Calculations on tetragonal CaPdZn6 [P4/mmm] with HSE06 hybrid DFT yield a lowest q = 0 optical phonon frequency ν_opt (minus sign if imaginary) of 45.39 cm-1.
Calculations on monoclinic ordered Hf0.5Zr0.5S1.5Se0.5 [Pm] with PET-OMat-S+D3(BJ) (machine-learned potential) yield a lowest q = 0 optical phonon frequency ν_opt (minus sign if imaginary) of 65.40 cm-1.
Calculations on trigonal ordered Cs1.5Rb0.5NaAs [P3m1] (in the Cs3RbNa2P2 lattice) with PET-OMAD-S (machine-learned potential) yield a lowest q = 0 optical phonon frequency ν_opt (minus sign if imaginary) of 41.01 cm-1.
Calculations on trigonal ordered HgSe0.5Te0.5 [P3m1] (+2.25% strain along [1-100], no Poisson relaxation) with r2SCAN meta-GGA yield a lowest q = 0 optical phonon frequency ν_opt (minus sign if imaginary) of 17.02 cm-1.
With r2SCAN meta-GGA, we obtain for cubic MgHfIrIn [F-43m] a lowest q = 0 optical phonon frequency ν_opt (minus sign if imaginary) of 124.4 cm-1, an average ε_∞ of 17.64, a static refractive index n(0) averaged over directions of 4.201 and a linear birefringence (e-ray index minus o-ray index) of 0.000.
With r2SCAN meta-GGA, we obtain for triclinic Pb2HgSeTe2 [P1] a lowest q = 0 optical phonon frequency ν_opt (minus sign if imaginary) of 28.22 cm-1.
With HSE06 hybrid DFT, we obtain for LaIr2Ga2 [I4/mmm] a lowest q = 0 optical phonon frequency ν_opt (minus sign if imaginary) of 92.91 cm-1.
Calculations on TiCu2Al [Fm-3m] (-3% uniaxial strain along [110]) with vdW-DF2 yield a lowest q = 0 optical phonon frequency ν_opt (minus sign if imaginary) of 131.6 cm-1.
Calculations on orthorhombic Li2GeSe3 [Imm2] with DFT (PBEsol) yield a lowest q = 0 optical phonon frequency ν_opt (minus sign if imaginary) of 41.48 cm-1.
Calculations on Sr2YFeO6 [Fm-3m] with HSE06 hybrid DFT (remark: not the ground state) yield a lowest q = 0 optical phonon frequency ν_opt (minus sign if imaginary) of -123.2 cm-1.
Calculations on monoclinic Pb3GeSSe3 [Cm] with PET-MAD-S 1.6 (machine-learned potential) yield a lowest q = 0 optical phonon frequency ν_opt (minus sign if imaginary) of -35.83 cm-1.
Calculations on cubic Zr2CrAu [Fm-3m] (in the Zr2MoAu lattice) with DFT (PBEsol) yield a lowest q = 0 optical phonon frequency ν_opt (minus sign if imaginary) of 118.7 cm-1.
Calculations on tetragonal CaRhSi [P4/nmm] with DFT (PBEsol) yield a lowest q = 0 optical phonon frequency ν_opt (minus sign if imaginary) of 163.2 cm-1, a phonon-limited basal-plane resistivity at 300 K of 18.00 μΩ·cm, a phonon-induced electrical resistivity in the c direction at 300 K of 18.11 μΩ·cm, a λ of 0.236 and a mean free path of electrons at 300 K of 9.774 nm.
Calculations on MgCdZn4Te6 [Pmm2] with DFT (PBEsol) yield a lowest q = 0 optical phonon frequency ν_opt (minus sign if imaginary) of 28.77 cm-1.
Calculations on trigonal In5AlAs6 [P3m1] with PET-MAD-S 1.6 (machine-learned potential) yield a lowest q = 0 optical phonon frequency ν_opt (minus sign if imaginary) of 29.67 cm-1.
With PET-OMat-S (machine-learned potential), we obtain for Co2ZrGe2 [I4/mmm] (+1.6% biaxial strain in the (110) plane, other dimensions held) a lowest q = 0 optical phonon frequency ν_opt (minus sign if imaginary) of 115.5 cm-1.
Calculations on cubic MgHfPtZn [F-43m] (+0.75% biaxial strain parallel to (001)) with HSE06 hybrid DFT yield a lowest q = 0 optical phonon frequency ν_opt (minus sign if imaginary) of 90.50 cm-1.
With MACE-MPA-0 (machine-learned potential), we obtain for rhombohedral Al2CO [R-3m] (+1% biaxial strain parallel to (11-20)) a lowest q = 0 optical phonon frequency ν_opt (minus sign if imaginary) of 126.0 cm-1.
With PET-OMat-S (machine-learned potential), we obtain for orthorhombic ordered Cd0.5Mg0.5Se0.25Te0.75 [Pmm2] a lowest q = 0 optical phonon frequency ν_opt (minus sign if imaginary) of 34.07 cm-1, an average lattice thermal conductivity at 300 K of 4.361 W m-1 K-1 and a lattice thermal conductivity (κ_xx + κ_yy + κ_zz)/3 at 300 K with one isotope per element of 4.455 W m-1 K-1.
Calculations on low cristobalite (SiO2) (-1% biaxial strain parallel to (110)) with r2SCAN meta-GGA yield a lowest q = 0 optical phonon frequency ν_opt (minus sign if imaginary) of 53.22 cm-1.
Calculations on rhombohedral AlB6N4P3 [R3m] with r2SCAN meta-GGA yield a lowest q = 0 optical phonon frequency ν_opt (minus sign if imaginary) of 109.2 cm-1.
With PET-OMAD-S (machine-learned potential), we obtain for tetragonal Ge2CdBi2 [I4/mmm] a lowest q = 0 optical phonon frequency ν_opt (minus sign if imaginary) of -38.53 cm-1.
Calculations on orthorhombic Ga4NAs3 [Pmm2] (in the Ga4NP3 lattice) with PET-MAD-S 1.6 (machine-learned potential) yield a lowest q = 0 optical phonon frequency ν_opt (minus sign if imaginary) of 68.47 cm-1.
Calculations on cubic TiRuAl2 [F-43m] (under an applied pressure of 4 GPa) with r2SCAN meta-GGA yield a lowest q = 0 optical phonon frequency ν_opt (minus sign if imaginary) of 205.5 cm-1, an average lattice thermal conductivity at 300 K of 17.69 W m-1 K-1 and a lattice thermal conductivity (κ_xx + κ_yy + κ_zz)/3 at 300 K with one isotope per element of 18.35 W m-1 K-1.